DFT results

Ta₆Zn₇ (space group No. 166) | r²SCAN (remark: without LO-TO splitting) | highest optical phonon frequency at Γ: 307 cm⁻¹